DFT results

According to r2SCAN+D3(BJ), WMoS4 [P-6m2] (remark: without LO-TO splitting) has a top optical phonon of 474 cm⁻¹.
According to r2SCAN, CdZn2S2Se [Imm2] (remark: without LO-TO splitting) has a top optical phonon of 311 cm⁻¹.